amorphous silicon strontium aluminum oxynitride (Sr/(Si+Sr+Al) = 0.21, Al/(Si+Sr+Al) = 0.18, N/(N+O) = 0.5) / DFT-r2SCAN (remark: a learned potential made the glass) / static dielectric constant 9.422
ordered YbGe₀.₇₅Si₀.₂₅ in Pmm2 / DFT-r2SCAN / enthalpy of formation -0.80 eV atom⁻¹